Simulation summary

With Boltzmann equation in r²SCAN, we obtain for lukkulaisvaaraite (Ag2Pd14Te9) (remark: without scattering by electrons; metallic, and in good metals electrons carry most of the heat; the lattice part leaves out scattering by electrons, so may be too high) a ratio of κ_L in the most conductive direction to that in the least conductive at 300 K (Boltzmann transport, r²SCAN) of 1.08, a lattice contribution to the thermal conductivity along the least conducting axis at 300 K, calculated by solving the BTE with the r²SCAN functional of 0.77 W m⁻¹ K⁻¹ and an average κ_L (r2SCAN, 300 K) of 0.806 W m⁻¹ K⁻¹.

Calculations on monoclinic RuSb4 (C2/m, #12) with Boltzmann equation in r²SCAN (remark: without scattering by electrons; metallic, and in good metals electrons carry most of the heat; the lattice part leaves out scattering by electrons, so may be too high) yield a ratio of κ_L in the most conductive direction to that in the least conductive at 300 K (Boltzmann transport, r²SCAN) of 1.45, a lattice contribution to the thermal conductivity along the least conducting axis at 300 K, calculated by solving the BTE with the r²SCAN functional of 10.70 W m⁻¹ K⁻¹ and an average κ_L (r2SCAN, 300 K) of 13.7 W m⁻¹ K⁻¹.

Calculations on SrLaNiRuO6 (Pc) with Boltzmann equation in r²SCAN (remark: without scattering by spins) yield a ratio of κ_L in the most conductive direction to that in the least conductive at 300 K (Boltzmann transport, r²SCAN) of 1.16, a lattice contribution to the thermal conductivity along the least conducting axis at 300 K, calculated by solving the BTE with the r²SCAN functional of 3.61 W m⁻¹ K⁻¹ and an average κ_L (r2SCAN, 300 K) of 3.96 W m⁻¹ K⁻¹.